Formula  Symmetry  Case  Method  Remark  Result
Ca2Al(SO4)2ClF2·4H2O  No. 87  -  DFT (r2SCAN)  -  mean force-constant self-term for Ca 133 N/m; mean force-constant self-term for Al 388 N/m; mean force-constant self-term for H 264 N/m; mean force-constant self-term for S 1245 N/m; mean force-constant self-term for Cl 58 N/m; mean force-constant self-term for O 444 N/m
C16H16F3NO4  P-1  -  r2SCAN+rVV10  -  E_hull 260 meV/atom; cohesive energy E_c 4.89 eV atom⁻¹; density ρ 1.61 g/cc
Ag5(PO4)Se  No. 129  V_{Ag}, site 2c at 0.25 0.25 0.03  r2SCAN with HSE06 band edges  -  ε(0/-1) − E_v 0.06 eV; E_c − ε(0/-1) 1.29 eV
amorphous bismuth niobium titanium oxide (Bi0.53Nb0.38Ti0.09O1.925)  -  -  r2SCAN+rVV10  a learned potential made the glass  density ρ 6.799 g/cc; tensile modulus 59.9 GPa; average cation coordination 5.62; average bond distance 2.156 Å; formation energy per atom -2.23 eV atom⁻¹
SrLa2MgN  No. 123  -  r2SCAN+rVV10  -  product of resistivity and electron mean free path along the least favourable axis 23.3 ×10⁻¹⁶ Ω m²
La5PtSe4  No. 139  -  PBEsol + spin-orbit coupling  -  a-axis plasma energy 3.4 eV; plasma energy along the c axis 2.3 eV
Cs3AuSi4  Pmmn  -  r2SCAN + spin-orbit coupling  -  spin splitting ΔE_VB 0.00 meV; spin-splitting coefficient α_VB 0.00 eV Å; spin-splitting energy ΔE (CB) 0.00 meV; k-linear conduction-band spin-splitting coefficient 0.00 eV Å
Au2P3  No. 12  electrons as charge carriers  HSE06 + spin-orbit coupling  -  peak thermoelectric power factor per relaxation time at room temperature 1.6 ×10¹⁰ W/(m K² s); peak thermoelectric power factor per relaxation time at 600 K 5.1 ×10¹⁰ W/(m K² s); peak thermoelectric power factor per relaxation time at 900 K 15 ×10¹⁰ W/(m K² s)
Pd3Cu4  No. 148  Ag_{Cu} (next to 8 Cu), 1 in 16  PET-OMAD-S (machine-learned potential)  -  substitution energy E_sub 0.13 eV
CaNiZnSi2  No. 119  (001) face, terminated by Si over NiZn  DFT (r2SCAN)  -  work function φ 4.74 eV
HfCo2RuB  No. 123  -  DFT (r2SCAN)  -  interband imaginary permittivity ε″ at 3 eV 22; interband imaginary permittivity ε″ at 5 eV 12
Sr5Cr2N6  No. 15  -  DFT (r2SCAN)  -  √⟨u²⟩ per Cartesian component for Sr at 0 K 0.043 Å; √⟨u²⟩ per Cartesian component for Cr at 0 K 0.038 Å; √⟨u²⟩ per Cartesian component for N at 0 K 0.061 Å